Calculated properties

DFT (PBEsol) run on Rb2CdGeSe4 (C2) finished: energy relative to the I-4 order with 100% unlike pairs = 39.77 meV/atom